r²SCAN run on As3Fe4Ge (#6) finished: net magnetic moment = 0.00 μB/formula unit
GGA-PBEsol run on B2 FeRh finished: net magnetic moment = 4.20 μB/formula unit